Computed values

[PET-OMAD-S+D3(BJ) (machine-learned potential)] cubic KTaO3: cell volume V (Z = 1) = 62.31 Å³
[r2SCAN meta-GGA] tetragonal ThSiSe (space group #129): cell volume V = 143.2 Å³, number of atoms in the cell = 6, volume per atom = 23.87 Å³
[EAM (force field)] tetragonal Ta-W-Mo compound Ta5W4Mo (space group #123): cell volume V = 167.6 Å³, number of atoms in the cell = 10
[DFT (PBE)] rhombohedral VNbCB (space group #160): volume of the conventional unit cell (hexagonal axes, Z = 3) = 127.0 Å³
[r2SCAN+rVV10] cubic CaRhAs (calcium rhodium arsenide) (space group #198): volume of the unit cell (12 atoms) = 254.8 Å³
[PET-OMat-S+D3(BJ) (machine-learned potential)] monoclinic Sb4Se3SI4 (space group #6): cell volume V (12 atoms) = 363.4 Å³
[DFT (PBEsol)] trigonal In5AlN3As3 (space group #156): volume of the unit cell = 244.3 Å³, number of atoms in the cell = 12, volume per atom = 20.36 Å³
[r2SCAN meta-GGA] orthorhombic La4Ni3RuSi4 (lanthanum nickel ruthenium silicide) (space group #25): volume of the conventional unit cell = 249.0 Å³, number of atoms in the cell = 12
[PET-OMat-S (machine-learned potential)] AuCu3-type Pt3Y: unit cell volume = 69.95 Å³, number of formula units Z = 1, volume per atom = 17.49 Å³
[MACE-MPA-0 (machine-learned potential)] ScTaO4 (space group Cmmm): cell volume V = 146.0 Å³, number of formula units Z = 2
[r2SCAN meta-GGA] tetragonal Th35N36 (thorium nitride) (space group #123): conventional cell volume = 1241 Å³, number of formula units Z = 1
[r2SCAN+D3(BJ)] orthorhombic B3N2P (space group #42): unit cell volume (24 atoms) = 276.4 Å³, volume per atom = 11.52 Å³
[HSE06 hybrid DFT] tetragonal Ba-Sr-La-Cd compound Ba5SrLa2Cd8 (space group #139): unit cell volume (32 atoms) = 1151 Å³, volume per atom = 35.96 Å³
[MACE-MPA-0 (machine-learned potential)] monoclinic Be5CoO6 (beryllium cobalt oxide) (space group #8) (remark: not the ground state): unit cell volume (24 atoms) = 188.5 Å³
[DFT (PBEsol)] Pb2In2O5 (space group P4/mmm): volume of the unit cell = 137.7 Å³, number of atoms in the cell = 9
[r2SCAN meta-GGA] orthorhombic Ta-Cr-Os-Ru compound Ta6CrOsRu4 (space group #71): unit cell volume (24 atoms) = 373.0 Å³
[r2SCAN+U] Ba8MgMn3O12 (space group Pm): unit cell volume = 423.1 Å³, number of formula units Z = 1, volume per atom = 17.63 Å³
[DFT (PBEsol)] Ba2HgPSb (space group P21/m): unit cell volume = 343.0 Å³, number of atoms in the cell = 10, volume per atom = 34.30 Å³
[DFT (PBEsol)] monoclinic AgBiO2 (silver bismuth oxide) (space group #12): cell volume V (Z = 4) = 287.2 Å³
[DFT-LDA] rhombohedral TlGaSeTe (space group #160): cell volume (hexagonal axes) = 347.6 Å³, number of formula units Z = 3
[DFT-LDA] orthorhombic Ag2Nb(S2)(P2S6) (space group #62) (remark: it relaxed far from the starting structure): unit cell volume (Z = 8) = 2055 Å³
[vdW-DF3-opt2] AlPTe3Se (space group P1): cell volume (Z = 1) = 183.1 Å³
[PET-OMAD-S (machine-learned potential)] tetragonal Ag-Pt-Pd compound AgPtPd2 (space group #123): unit cell volume = 60.29 Å³, number of atoms in the cell = 4
[r2SCAN meta-GGA] tetragonal ScTcB2 (scandium technetium boride) (space group #109): unit cell volume = 174.9 Å³, number of formula units Z = 4
[r2SCAN+rVV10] Rb4N5(N3)I2 (space group Amm2): unit cell volume (28 atoms) = 670.9 Å³
[r2SCAN+U+rVV10] trigonal CsVMoCl6 (cesium vanadium molybdenum chloride) (space group #156): unit cell volume (Z = 1) = 276.9 Å³
[PET-OMat-S (machine-learned potential)] tetragonal BaRhIrSi2 (barium rhodium iridium silicide) (space group #119): unit-cell volume (10 atoms) = 209.7 Å³, volume per atom = 20.97 Å³
[PET-OMat-S (machine-learned potential)] ScLuO3 (space group P3m1): cell volume = 60.02 Å³, number of formula units Z = 1, volume per atom = 12.00 Å³
[r2SCAN meta-GGA] triclinic Cs4NaPbNS3 (space group #1): cell volume = 1075 Å³, number of atoms in the cell = 30
[r2SCAN meta-GGA] W10Ge2C9 (space group P-6m2): unit-cell volume = 236.7 Å³, number of atoms in the cell = 21
[r2SCAN meta-GGA] cubic Zr-Fe-Ni compound ZrFeNi4 (space group #216): unit cell volume (Z = 4) = 300.5 Å³
[DFT (PBEsol)] NbMo (space group Cmm2): unit-cell volume = 195.6 Å³, number of formula units Z = 6